DFT results

| formula | symmetry | system | theory | result | experiment |
|---|---|---|---|---|---|
| ZrNbIr₁₀ | #12 | - | BLYP | volume 15.9 Å³/atom | - |
| ZnInGaSe₄ | #82 | - | MACE-MPA-0 (machine-learned potential) | transverse speed of sound in a polycrystal 1.991 km/s; elastic Debye temperature 220.0 K | - |
| Y₂TaNbSi₂ | #115 | - | MS1 | volume 20.7 Å³/atom | - |
| CaY₂F₈ | #12 | - | r2SCAN | electron density of states mass 1.1 m_e; effective density of conduction states at 300 K 2.8e+19 per cm³; distance to the next conduction band 0.72 eV; hole mass 5.7 m_e; hole density of states mass 10 m_e; effective density of valence states at 300 K 8.5e+20 per cm³ | - |
| AlSb (aluminium antimonide) | #136 | - | HSE06 | mean electron mass 0.22 m_e | AlSb (F-43m): electron mass = 0.3 m_e (approximate) |
| Li2SrZnF6 | R3 | - | HSE06 | computed band gap 7.86 eV | - |
| TaTe₂H | #160 | - | MACE-MPA-0+D3(BJ) (machine-learned potential) | elastic constant C44 18.65 GPa; Poisson's ratio (Hill average) 0.261 | - |
| HfTa3O6 | R-3 | (10-11) surface | r2SCAN | surface energy 1.09 J/m2 | - |
| Y₃Ni₂Si₄ | #12 | - | r2SCAN | field gradient Vzz (Ni) 2.37 ×10²¹ V/m²; field gradient's asymmetry (Ni) 0.17; quadrupole coupling size (Ni) 9.29 MHz; highest NQR line (Ni) 4.67 MHz | - |
| ZnNiCoF₆ | #163 | - | r2SCAN+U and HSE06 | strongest infrared line 380 cm-1; strongest infrared line's intensity 870 km/mol; total infrared intensity 1997 km/mol; highest polar longitudinal frequency 518 cm-1 | - |
| Sr₄LaMg₅ | #123 | - | r2SCAN | magnetisation 0.010 T; spin polarisation at Fermi level 2 % | - |
| SrRh₂GaSn | #129 | - | r2SCAN | unscreened plasma energy of free electrons 3.77 eV; least unscreened plasma energy over polarisations 3.07 eV; lowest plasmon 12.56 eV; plasmonic quality −ε1/ε2 at 633 nm 0.29; sunlight absorbed by an opaque piece 39 %; daylight through a 10 nm film 30 % | - |
| Fe₃GaAl₂ | #123 | - | r2SCAN | volume 12.8 Å³/atom | - |
| BaAs | #189 | - | HSE06 | electronic permittivity 6.99; refractive index 2.64; birefringence 0.436; reflectance below the gap 0.203; electronic polarisability 11.4 Å³ per formula unit | - |
| SrVF₆ | #166 | with the lattice vectors of BaVF₆ | HSE06 | largest spin moment on one atom 0.843 μB | - |
| PrMn₂O₅ | #55 | - | r2SCAN+U | bulk modulus 167 GPa | - |
| Ca₂(O₂)F₂ | #12 | - | r2SCAN | elastic constant (C44) 57.7 GPa; elastic constant (C55) 44.7 GPa; elastic constant (C66) 43.8 GPa; elastic constant (C15) 1.5 GPa; elastic constant (C25) 1.6 GPa; elastic constant (C35) 9.4 GPa | - |
| SrPtSn | #62 | - | r2SCAN | field gradient Vzz (Sr) 3.42 ×10²¹ V/m²; field gradient's asymmetry (Sr) 0.29; quadrupole coupling size (Sr) 25.2 MHz; highest NQR line (Sr) 4.17 MHz; field gradient Vzz (Sn) 7.21 ×10²¹ V/m²; field gradient's asymmetry (Sn) 0.87 | - |
| HfMoAl | #62 | - | r2SCAN | plasma frequency 3.56 eV; rms Fermi velocity 4.16 ×10⁵ m/s; resistivity times mean free path 16.7 ×10⁻¹⁶ Ω m²; lowest plasma frequency 2.69 eV; highest plasma frequency 4.64 eV; resistivity times mean free path along best axis 9.97 ×10⁻¹⁶ Ω m² | - |
| CaIn3Sn | Cmcm | 119Sn Mössbauer spectrum | r2SCAN | isomer shift against CaSnO3 or SnO2 (Sn) 2.23 mm/s; quadrupole splitting (Sn) 0.59 mm/s; field gradient Vzz (Sn) -7.07 ×10²¹ V/m²; field gradient's asymmetry (Sn) 0.05 | - |
| NiNCl₂ | #12 | - | r2SCAN+U+rVV10 | magnetisation 0.26 T | - |
| La₃NiSi₃ | #44 | - | r2SCAN | electrons per atom (filled shells, Si 3p) 2.9; band centre from the Fermi level (filled shells, Si 3p) -2.50 eV | - |
| Ba₂VO₄ (011) surface | #14 | - | r2SCAN | surface energy 0.61 J/m2 | - |
| cubic PbS(110) covered by CsCl-type YbPd(110) | - | - | r2SCAN+rVV10 | shortest distance across 2.54 Å; interface dipole -0.60 eV | - |